Simulation summary

| formula | symmetry | case | theory | remark | result |
|---|---|---|---|---|---|
| Hf3InO | Cmcm | ε_biax = +1.5% in the (001) plane | MACE-MPA-0 (machine-learned potential) | - | E_strained − E_unstrained 5.040 meV per atom; ⟨σ∥⟩ (tension positive) 3.036 GPa |
| hexagonal GaN(11-20)/rhombohedral Bi2Te3(0001) | - | - | r2SCAN+rVV10 with dielectric-dependent hybrid r2SCAN band edges | this method missed its lab check | Ec(GaN) - Ec(Bi2Te3) 2.52 eV |
| YRhSi | Pnma | - | r²SCAN | - | compression modulus 131 GPa |
| K3Zn2HF6 | I4/mmm | - | r²SCAN | - | energy above the hull (EAH) 28 meV per atom; E_coh 3.58 eV atom⁻¹; density ρ 3.53 g/cm³ |
| triclinic Ca2V2O7(001) contacted by cubic Ta(110) | - | - | r2SCAN+rVV10 with HSE06 band edges | this method failed a lab check: a barrier's change between two metals on one substrate | n-SBH 0.660 eV; p-SBH 3.85 eV |
| Ag6Ga2Al | P-1 | - | r²SCAN | - | Ag 4d contribution to N(EF) in states per eV per Ag atom 0.048; Ga 4s contribution to N(EF) in states per eV per Ga atom 0.098; Ga 4p contribution to N(EF) in states per eV per Ga atom 0.36; Al 3p contribution to N(EF) in states per eV per Al atom 0.35 |
| K3OI | Pm-3m | - | HSE | - | calculated electronic band gap 2.3 eV |
| Cu4PbP10 | R3m | - | r2SCAN shifted to the HSE06 gap | - | calculated E_onset − Eg 0.75 eV; lowest photon energy with direct absorption coefficient α_dir ≥ 10 μm⁻¹ 2.16 eV; α_dir(589 nm) 6.5 per μm; ideal PCE at 0.5 μm absorber thickness (direct transitions only) 13.7 % |
| Rh4Ni3PtGe4 | P-43m | at 12 GPa | r2SCAN+SOC | - | calculated electronic band gap 0.0 eV |
| CsNa2P | R3m | - | MACE-MPA-0 (machine-learned potential) | - | lowest optical phonon frequency at Γ (imaginary shown as negative) 54.47 1/cm |
| Nb4VCrC2N4 | Cm | -3% biaxial strain in the (100) plane | r²SCAN | - | lowest optical phonon frequency at Γ (imaginary shown as negative) 186.5 1/cm |
| Ba4Ge3O10 | I4/mmm | - | SOGGA | - | volume 13 A^3/atom |
| YCoZn2 | Cmcm | - | r²SCAN | - | stiffness matrix element C44 41.0 GPa; stiffness matrix element C55 79.0 GPa; stiffness matrix element C66 37.9 GPa |
| SrMgH4 | Cmc21 | mobile electrons | HSE06 + spin-orbit coupling | - | 600 K Seebeck coefficient when doped to 1e+18 carriers per cubic centimeter -664 μV K⁻¹; 600 K Seebeck coefficient when doped to 1e+19 carriers per cubic centimeter -466 μV K⁻¹; 600 K Seebeck coefficient when doped to 1e+20 carriers per cubic centimeter -275 μV K⁻¹; 600 K Seebeck coefficient when doped to 1e+21 carriers per cubic centimeter -115 μV K⁻¹ |
| Zr7Te | Fm-3m | Br substituting for Te, 1 in 4 | PET-MAD-S 1.6 (machine-learned potential) | - | substitutional energy 2.0 eV |
| gadolinium titanate | Cmc21 | - | r2SCAN and HSE06 | signs depend on the cell's orientation | e15 coefficient -1.16 C/m2; e24 coefficient 2.03 C/m2; e31 coefficient -0.66 C/m2; e32 coefficient -0.33 C/m2; e33 coefficient -2.99 C/m2 |
| BaPt2In2 | C2/c | - | r²SCAN | - | mean Ba Bader volume 27.5 Å³; mean Pt Bader volume 26.5 Å³; mean In Bader volume 24.2 Å³ |
| copper(II) hexafluorozirconate | I4/mmm | - | r2SCAN shifted to the HSE06 gap | - | long-wavelength refractive index 1.41; ε_inf 2.00; refractive index n (λ = 589 nm) 1.42; Δn(λ → ∞) 0.009; Δn at 589 nm 0.012; Abbe number 73 |
| KAsP2O7 | C2 | - | r²SCAN | - | volume 15 A^3/atom |
| Ag2SnF7 | C2/c | - | r2SCAN+rVV10 | - | magnetic moment per atom 0.0 μ_B/atom |
| KRhSnO4 | Imma | - | r²SCAN | - | E_form -1.4 eV atom⁻¹ |
| sodium peroxide | P-62m | - | r2SCAN shifted to the HSE06 gap | - | long-wavelength refractive index 1.52; ε_inf 2.31; refractive index n (λ = 589 nm) 1.54; Δn(λ → ∞) 0.212; Δn at 589 nm 0.219; Abbe number 49 |
| HfPtZn2 | Cmcm | - | r²SCAN | - | R(450 nm) 49 %; R(550 nm) 55 %; R(633 nm) 61 %; R(650 nm) 61 % |
| silicon triboride | Imma | - | r2SCAN shifted to the HSE06 gap | - | calculated E_onset − Eg 0.48 eV; lowest photon energy with direct absorption coefficient α_dir ≥ 10 μm⁻¹ 2.94 eV; α_dir(589 nm) 0.00 per μm; ideal PCE at 0.5 μm absorber thickness (direct transitions only) 9.0 % |